Calculated properties

Within r2SCAN+U, the manganese vanadium oxide MnV3O8 (Cm, No. 8) (T/K = 300) is found to have a lattice thermal conductivity within one 100 nm grain (a) of 3.1 W/(m K), a lattice thermal conductivity within one 100 nm grain (b) of 4.4 W/(m K) and a lattice thermal conductivity within one 100 nm grain (c) of 2.2 W/(m K).

intermetallic Nb2Ru3Zn (P-3m1, No. 164) was studied in r²SCAN, where its formation energy equals -0.4 eV per atom.

Within PBEsol, the lanthanum silver sulfide La4AgS7 (C2/m, No. 12) (+2.4% isotropic strain within the (010) plane) (remark: doubtful: a missing or small moment may come from starting with too little spin, or none) is found to have a density of states within about 0.4 eV of the Fermi level of 0.060 states/eV per atom.

Within r2SCAN+rVV10, Cs4InSbBr12 (P4/mmm) is found to have a nearest neighbours (Sb–Br) of 2.58 Å, a nearest neighbours (In–Br) of 2.68 Å and a nearest neighbours (Cs–Br) of 3.67 Å.

Within r2SCAN+U, the lithium tungsten oxide Li5WO5 (C2/m, No. 12) is found to have an electron effective mass of 1.20 electron masses.

The (11-20) surface of francium potassium chloride FrKCl2 (R-3m, No. 166) (7.0 Å thick film) was studied in PBEsol, where its surface ionization energy equals 5.4 eV.

Within r2SCAN with HSE06 band edges, interstitial H (H(i)) in RuAsTe (P2_1/c, No. 14) is found to have a transition level above valence band (+1/0) of 1.62 eV and a transition level below conduction band (+1/0) of 0.02 eV.

Al on Ge's site in alpha-Ga4GeO8 (C2/m) was studied in HSE06 (remark: further charges may be stable), where its transition level above valence band (+1/0) equals 0.73 eV, its transition level below conduction band (+1/0) equals 3.55 eV, its transition level above valence band (0/-1) equals 0.97 eV and its transition level below conduction band (0/-1) equals 3.30 eV.

The (100) surface of Pb3Sn2S3Se2 (I4mm) (8.4 Å film) was studied in r²SCAN, where its surface ionization energy equals 4.6 eV.

Within r²SCAN, the lithium hafnium niobium nitride Li2Hf2NbN5 (P-1, No. 2) (non-spin-polarized) is found to have a formation energy of -1.5 eV per atom.

Within r2SCAN+U, NiTa2Te2O10 (P-1, No. 2) (T/K = 300) is found to have a lattice thermal conductivity (a) of 4.5 W/(m K), a lattice thermal conductivity (b) of 4.2 W/(m K) and a lattice thermal conductivity (c) of 5.0 W/(m K).

Gd2Mn3Sb4S12 (P-1) was studied in r²SCAN, where its magnetic moment equals 0.0 μB per atom.